Pr$_{4}$(SeO$_{3}$)$_{2}$(SeO$_{4}$)F$_{6}$ (space group #15); r²SCAN shifted to the HSE06 gap (remark: 4f levels left out); E$_{onset}$ (direct absorption, α = 1/μm): 6.04 eV; computed absorption onset relative to the band gap: 0.17 eV; E$_{onset}$ (direct absorption, α = 10/μm): 6.66 eV; α at 589 nm (direct transitions only): 0.00 per μm; limiting efficiency of a 0.5-micrometre-thick solar cell based on the direct absorption spectrum: 0.0 %
LiH$_{3}$As$_{2}$O$_{7}$ (space group #12); r²SCAN shifted to the HSE06 gap; E$_{onset}$ (direct absorption, α = 1/μm): 6.04 eV; computed absorption onset relative to the band gap: 0.32 eV; E$_{onset}$ (direct absorption, α = 10/μm): 6.70 eV; α at 589 nm (direct transitions only): 0.00 per μm; limiting efficiency of a 0.5-micrometre-thick solar cell based on the direct absorption spectrum: 0.0 %